Calculated properties

formula, symmetry, case, theory, remark, result
LaOs2, P63/mmc, -, BLYP, -, magnetic moment per atom 0.00 μB/atom
Ta3SIBr6, P3m1, -, HSE06, -, calculated minimum direct band gap 1.58 eV; calculated band-gap energy (incl. SOC) 1.59 eV; calculated Eg^dir (with SOC) 1.59 eV
Co9Mg2La, R-3m, -, r²SCAN, -, dNN(Co–Co) 2.39 Å; dNN(Mg–Co) 2.78 Å; dNN(La–Co) 2.87 Å
SrPd2Al, Pmmn, -, r²SCAN, -, electron-phonon resistivity at 300 K 11.0 μΩ-cm
DyNiZn, P-62m, -, r²SCAN, -, volume 17.4 Å³/atom
CuMgCa, I4mm, -, TM, doubtful, N(E) within ~0.2 eV of EF 0.556 states/eV per atom
Mo3Sb, Pm-3n, -, r²SCAN, without LO-TO splitting, ω_max(Γ) 244 1/cm
GaZnAg5, P4/mmm, -, r²SCAN, -, electric field gradient Vzz at Ga -1.37 ×10²¹ V/m²; asymmetry parameter of the electric field gradient at Ga 0.00; abs(CQ) for Ga 5.66 MHz; highest Ga NQR frequency 2.83 MHz
SnBeAg2Se4, I-42m, "antisite tin on the beryllium sublattice (Sn_Be), in the growth environment that most promotes this defect", r2SCAN+rVV10 with HSE06 band edges, further charges may be stable, formation energy in the +2 charge state with the Fermi level at the valence band maximum 0.23 eV; formation energy in the 0 charge state with the Fermi level at the valence band maximum 1.36 eV
AlInLi2Te4, I-4, -, HSE12, -, electron effective mass m* 0.50 m_0
Ga3Zn2Nd2, Cmcm, spin-orbit: if heavy, r²SCAN, -, "phonon-limited resistivity at 300 K along the most conductive direction (r2SCAN, with any spin-orbit correction) 25.95 μΩ-cm; ρ_max/ρ_min over directions (r2SCAN, SOC-corrected where applicable) 1.83; ρph(77 K) from Ziman's formula (r2SCAN, with any SOC correction) 7.23 μΩ-cm; d ln ρe-ph/dT at T = 300 K (r2SCAN, SOC-corrected where applicable) 0.347 % per K; r2SCAN Drude scattering time τ of electrons at 300 K, including any SOC correction 7.0 fs; plasma frequency (r2SCAN, with any SOC correction) 4.39 eV"
Cu3Na2Ge4O12, P-1, -, r²SCAN, -, formation energy -1.54 eV atom⁻¹
P-3m1 ZrS2(0001) on P42/mnm NiF2(100), -, -, r2SCAN+rVV10, -, work of separation (WoS) 0.26 J/m2; closest atomic contact across the interface 2.97 Å; interface dipole potential -0.47 eV
amorphous Al0.43Ge0.42Si0.1Ga0.05O1.76, -, -, r2SCAN+rVV10, a learned potential made the glass, Cahill minimum lattice thermal conductivity at 300 K 1.0 W m⁻¹ K⁻¹; Cahill-Pohl minimum thermal conductivity at high temperature 1.2 W m⁻¹ K⁻¹; longitudinal elastic wave speed 5.58 km/s; S-wave velocity 3.12 km/s
NpAuAg2Cl8, P-1, -, r2SCAN+U, -, volume 27.7 Å³/atom
AuCu2Ca2, C2/m, -, r²SCAN, -, unscreened Drude plasma energy 3.97 eV; minimum unscreened plasma energy over polarizations 3.50 eV; lowest plasmon energy 8.46 eV; −Re(ε)/Im(ε) at a wavelength of 633 nm 0.57; solar energy absorption of an opaque layer 35 %; light transmittance τv of a 10 nm layer 35 %
InMnIBr2, P21/m, -, r2SCAN+U+rVV10, -, conduction-band effective mass along b 0.57 m_0; electron effective mass along a 1.2 m_0; effective mass of electrons along the ab-plane normal 7.9 m_0
Al2RhNi (103), P4/mmm, ISPIN = 1, r2SCAN+rVV10, -, surface energy per unit area 2.32 J/m2
SnGe, R-3m, "+2% equibiaxial strain in (0001), other strain components zero", r²SCAN, -, N(E) within ~0.2 eV of EF 0.147 states/eV per atom; E_strain 7.566 meV per atom; mean in-plane stress (negative in compression) 2.149 GPa
Na3LiMg4Al2P6O24, Cc, -, r²SCAN, -, formation energy -2.72 eV atom⁻¹
CdK4P2, R-3m, at T = 300 K, r2SCAN+rVV10, -, phonon frequency at 50% of cumulative κ_lat (grain size 100 nm) 39 1/cm; phonon frequency at 90% of cumulative κ_lat (grain size 100 nm) 113 1/cm
Y3Si4, Cmcm, -, r2SCAN+rVV10, -, volume 20.4 Å³/atom
Pt2CoFe5, I4/mmm, -, r²SCAN, -, electric field gradient Vzz at Co 2.16 ×10²¹ V/m²; asymmetry parameter of the electric field gradient at Co 0.00; abs(CQ) for Co 21.9 MHz; highest Co NQR frequency 4.70 MHz
MnNi5Cu6, Immm, at 9 GPa, PBEsol+DMFT, -, calculated band-gap energy 0.00 eV
"Lu3Si5 on Si(001), with segregated Pt", -, -, r²SCAN, -, specific interfacial energy 0.32 J/m2
amorphous Se0.71In0.14Ge0.09Sn0.06, -, -, r²SCAN, a learned potential made the glass, ε(0) 13.498
chalcopyrite copper gallium telluride, -, carriers: holes, "PBEsol, with HSE06's band energies", -, "mobility of holes along the most favourable axis, computed using full matrix elements 550 cm²/Vs; μh ⊥ c (tetragonal, trigonal or hexagonal) 510 cm²/Vs; c-axis hole mobility (tetragonal, trigonal or hexagonal crystal) 550 cm²/Vs; hole mobility weighted by the density-of-states effective mass to the power 3/2 130 cm²/Vs; hole momentum relaxation time 120 fs; thermopower magnitude at a hole density of 10¹⁸ cm⁻³ from the same model 380 uV/K"
Li2Ti6O13, C2/m, "C on O's site, site 4i at 0.3 0 0.57, in the growth that favours it most", r2SCAN with HSE06 band edges, further charges may be stable, formation energy in the +4 charge state with the Fermi level at the valence band maximum -8.36 eV; formation energy in the +3 charge state with the Fermi level at the valence band maximum -4.64 eV; formation energy in the +2 charge state with the Fermi level at the valence band maximum -1.54 eV; formation energy in the +1 charge state with the Fermi level at the valence band maximum 1.73 eV; formation energy in the 0 charge state with the Fermi level at the valence band maximum 4.77 eV; formation energy in the -1 charge state with the Fermi level at the valence band maximum 7.78 eV
In6GaSn, P-1, -, r²SCAN, -, In 5s partial density of states at the Fermi level per eV per In atom 0.10; In 5p partial density of states at the Fermi level per eV per In atom 0.29; Ga 4s partial density of states at the Fermi level per eV per Ga atom 0.086; Ga 4p partial density of states at the Fermi level per eV per Ga atom 0.34; Sn 5s partial density of states at the Fermi level per eV per Sn atom 0.072; Sn 5p partial density of states at the Fermi level per eV per Sn atom 0.43
V4SnO12, C2, -, r2SCAN+U, -, density ρ 3.41 g/cm³; signed distance to the hull of all other phases (positive above) 40 meV per atom
amorphous Al57Mg33Si10 oxide, -, -, r2SCAN+rVV10, a learned potential made the glass; this method failed its lab check; its conductivities tend to be low, Allen–Feldman thermal conductivity κAF at T = 600 K 1.67 W m⁻¹ K⁻¹
Pt2GeSi2, P63/mmc, -, r2SCAN+SOC, -, volume 16.4 Å³/atom